Simulation summary

[DD-RSH-CAM] RbKS (space group Pnma), Ba_K center: (+1/0) defect level above the top of the valence band = 4.65 eV, (+1/0) defect level below the bottom of the conduction band = 0.07 eV
[DD-RSH-CAM] PbAs₂O₆ (space group P3̄1m), Tl_Pb center: (+1/0) defect level above the top of the valence band = 1.43 eV, (+1/0) defect level below the bottom of the conduction band = 3.53 eV, (0/−1) defect level above the top of the valence band = 2.02 eV, (0/−1) defect level below the bottom of the conduction band = 2.93 eV
[DFT-HSE06] C6H4Ag2N8 (space group Pna21), O on N's site, site 4a at 0.15 0.28 0.47: (+1/0) defect level above the top of the valence band = 1.45 eV, (+1/0) defect level below the bottom of the conduction band = 1.40 eV, (0/−1) defect level above the top of the valence band = 1.80 eV, (0/−1) defect level below the bottom of the conduction band = 1.04 eV
[r²SCAN+rVV10 with HSE06 band edges] Ba2BiInS5 (space group Cmc21), In on Bi's site (remark: further charges may be stable): (0/−2) defect level above the top of the valence band = 2.24 eV, (0/−2) defect level below the bottom of the conduction band = 0.04 eV
[DD-RSH-CAM] Sr₂PO₃N (space group Pnma), V_O center, crystallographic site 8d, x/a = 0.23, y/b = 0.53, z/c = 0.33 (remark: further charges may be stable): (+2/+1) defect level above the top of the valence band = 2.34 eV, (+2/+1) defect level below the bottom of the conduction band = 4.35 eV, (+1/0) defect level above the top of the valence band = 2.73 eV, (+1/0) defect level below the bottom of the conduction band = 3.95 eV, (0/−2) defect level above the top of the valence band = 5.72 eV, (0/−2) defect level below the bottom of the conduction band = 0.97 eV
[DFT-HSE06] KTaS₅ (space group P2₁/c), Br_S center, atomic position 4e: 0.45, 0.08, 0.05: (+1/0) defect level above the top of the valence band = 1.42 eV, (+1/0) defect level below the bottom of the conduction band = 1.00 eV, (0/−1) defect level above the top of the valence band = 1.53 eV, (0/−1) defect level below the bottom of the conduction band = 0.89 eV
[r²SCAN with HSE06 band edges] BaSm₂PtO₅ (space group P4/mbm), N_O center, Wyck. 8k, x/a = 0.36, y/b = 0.86, z/c = 0.26 (remark: 4f levels left out): (0/−1) defect level above the top of the valence band = 1.64 eV, (0/−1) defect level below the bottom of the conduction band = 2.26 eV
[r²SCAN with HSE06 band edges] Li₂HfO₃ (space group C2/c), Nd_Li center, atomic position 4e: 0, 0.24, 0.25 (remark: 4f levels left out): (−1/−2) defect level above the top of the valence band = 5.67 eV, (−1/−2) defect level below the bottom of the conduction band = 0.35 eV, (−2/−3) defect level above the top of the valence band = 5.93 eV, (−2/−3) defect level below the bottom of the conduction band = 0.08 eV